Simulation summary

According to RPBE, RhSn2 (I4/mcm) (compare: structure) has a RPBE band gap of 0.00 eV. When it is measured, the band gap is 0 eV (C16, a metal, no gap).
According to r2SCAN+D4, NH4GaF4 (I-4c2) has a ΔEf of -1.78 eV atom⁻¹.
According to r2SCAN, DyCo3B2 (P6/mmm) has a ΔEf of -0.43 eV atom⁻¹.
According to r2SCAN, cubic perovskite CsCaF3 (Pm-3m) has a mass density of 4.15 g/cc, an energy above the lowest-energy combination of other phases of -11 meV atom⁻¹ and an E_coh of 4.82 eV atom⁻¹.
At the PBEsol level, RbO3Br (R3m) (under biaxial strain of +1% in the (0001) plane) shows a lowest zone-centre optic mode frequency (negative when imaginary) of 73.56 cm-1.
At the r2SCAN level, spinel CdIn2Se4 shows a magnetic moment of 0.00 μB/atom.
At the r2SCAN with independent particles and G0W0's gap, where absorption reaches 1 per μm level, Rb2Li2SnO4 (P-1) (gap: G0W0, wavelength: 589, thickness: 500) shows an optical absorption edge taken at α = 1 μm⁻¹ of 5.41 eV.
According to r2SCAN, UMoCo2 (P222_1) has a ΔEf of 0.17 eV atom⁻¹.
At the PBEsol+DMFT at 600 K, paramagnetic level, O3-KCrO2 (double counting: following, kelvin: 600) shows a DMFT band gap in the paramagnetic phase of 2.9 eV, a largest long-lived local moment of the paramagnet along a single axis from dynamical mean-field theory of 2.9 Bohr magnetons and a largest DMFT instantaneous on-site magnetic moment (z component) of 3.08 Bohr magnetons.
According to PBEsol, KCl has a length of lattice vector a of 6.247 Å, a mass density of 2.031 g/cc, a mean distance to the closest neighbouring atom of 3.123 Å and a mean interatomic distance between chlorine and its 6 nearest neighbouring atoms of 3.123 Å. Experimentally, it has a = 6.23 Å (rock-salt, extrapolated to 0 K) and a density of 1.9865 g/cm³.
According to rev-vdW-DF2, MgSb2Te4 (R-3m) has a mass density of 5.92 g/cc and an energy above the lowest-energy combination of other phases of 9 meV atom⁻¹.
According to isotropic Eliashberg theory in r2SCAN, Li2TlIn (Fm-3m) has a r2SCAN-based critical temperature within the isotropic Migdal–Eliashberg formalism of 2.9 K.
At the PET-MAD-S 1.6 (machine-learned potential) level, ZnO (F-43m) (-2% biaxial strain in the (111) plane) shows a lowest zone-centre optic mode frequency (negative when imaginary) of 402.4 cm-1.
According to PBE, V5SnC3H (Pmn2_1) has a shear elastic modulus of 108 GPa and a Young's modulus of 276 GPa.
At the PBE level, Ba2MgSi (P4/nmm) shows a V/N of 36.8 Å³/atom.
At the r2SCAN, averaged at 300 K level, Ra2Pb(BO3)2 (C2/m) shows a mean hole effective mass mh* of 1.30 m_0.
At the r2SCAN level, ordered Na0.5Li0.5PbF3 (R3) shows a potential well depth ΔE of the polar state of -7.7 meV atom⁻¹ and a barrier height ΔE for switching the polarization from +P to −P of 32.9 meV atom⁻¹.
According to r2SCAN, BiPaO4 (I41/amd) has a mass density of 10.21 g/cc, an energy above the lowest-energy combination of other phases of -38 meV atom⁻¹ and an E_coh of 6.17 eV atom⁻¹.
At the PBEsol level, TiTaC2 (P4/mmm) shows a length of lattice vector a of 3.099 Å, a c of 4.357 Å, a mass density of 10.03 g/cc and a mean distance to the closest neighbouring atom of 2.179 Å.
According to r2SCAN+U+V, NaV2F6 (P4_2/mnm) (element: V) has an average linear-response Hubbard U (r2SCAN) of 5.62 eV and a mean linear-response V (metal–ligand, r2SCAN) of 1.33 eV.
According to PBEsol, PtSnO2 (R-3m) (constrained to the PtCoO2 lattice) has a c-axis resistivity scaling figure of merit (ρ0λ) of 15.71 10⁻¹⁶ Ω m².
According to HSE06@PBE, cubic perovskite CsCdF3 (Pm-3m) (+2% biaxial strain in the (001) plane, other dimensions held) has a theoretical lowest direct bandgap of 6.359 eV.
At the r2SCAN level, HoRhSi (I41md) shows a ΔEf of -1.04 eV atom⁻¹.
According to r2SCAN+rVV10, averaged at 300 K, ZrGeTe3Se (Cmc2_1) has a mean hole effective mass mh* of 0.62 m_0.
According to PET-OMat-S (machine-learned potential), WCu2Pt (P4/mmm) (remark: without LO-TO splitting) has a top zone-centre optical mode of 190 cm-1.
At the r2SCAN+rVV10 level, KI3Cl2 (P2/c) shows a V/N of 35.1 Å³/atom.
According to PBEsol, 3C-SiC (F-43m) (+0.5% biaxial strain in the (001) plane) has a lowest zone-centre optic mode frequency (negative when imaginary) of 781.3 cm-1.
According to rev-vdW-DF2, a two-dimensional structure of NbSSe (P6_3mc) (4-layer) has a cleavage energy of 0.47 J m-2.
According to r2SCAN+D3(BJ), a two-dimensional structure of TiPBr (P3m1) (1L) has a cleavage energy of 0.38 J m-2.
At the r2SCAN+rVV10 level, Eu3AsCl3 (Pm-3m) shows a mass density of 5.13 g/cc, an energy above the lowest-energy combination of other phases of 17 meV atom⁻¹, an E_coh of 4.36 eV atom⁻¹ and an electronic DOS g(EF) of 0.10 per eV per atom.
According to r2SCAN+U, Ba2MnOF5 (Cmmm) has a mass density of 5.54 g/cc and an energy above the lowest-energy combination of other phases of 158 meV atom⁻¹.
At the PBEsol level, matlockite-type CaHCl shows an electron–phonon contribution to dE_g/dT near 300 K (lattice held fixed) of -0.973 meV/K, an electronic part of the relative permittivity from the PBEsol functional of 4, an ε_static at the PBEsol level of 10.6 and a mean energy of the infrared-active phonon modes at the PBEsol level of 49 meV.